Calculated properties

formula  space group  method  energy above hull [meV/atom]  cohesive energy [eV/atom]  states at Fermi level [per eV per atom]  unenhanced Sommerfeld coefficient [mJ/(mol K²)]  density [g/cm³]
Cu2 Sr3  R-3, no. 148  r²SCAN  60  2.64  0.61  7.20  3.88
Mg2 Y1  Fd-3m, no. 227  r²SCAN  0.0  2.62  0.96  6.78  2.92